DFT results

Crystal & Space group & Method & Result \\
\hline
cubic MgTeO$_{4}$ & F-43m & MS1 & unit-cell volume 640.3 Å³; number of formula units Z 4 \\
cubic AlIrAgTi & F-43m & DFT (PBEsol) & unit cell volume 239.7 Å³; number of formula units Z 4; volume per atom 14.98 Å³ \\